Computed values

Q: What does the study of a defect in HSE06 (with r2SCAN+rVV10's lattice and size correction) give for a Sn-on-In substitution (SnIn) in SrIn$_2$Te$_2$Se$_2$ (Cccm)?
A: The HSE06 donor charge transition level below the conduction band minimum is 0.68 eV, the HSE06 defect acceptor level above the VBM is 1.54 eV and the HSE06 depth of the defect's deepest level from the nearer band edge is 0.68 eV.